rhombohedral intermetallic W2Co3Cu in #166 was studied in HSE06, where its electron spin polarization in an energy window around EF equals -10.18 % and its largest atomic spin magnetic moment equals 2.179 μB.
Within r2SCAN+rVV10, Rb3CeTh2Se6 in C2/m is found to have a cell volume per atom of 31.9 A^3/atom.